Computed values

We ran r2SCAN on BaNiZn3 in Cmcm and found that its ρλ product along the least favorable axis is 29.3 ×10⁻¹⁶ Ω m².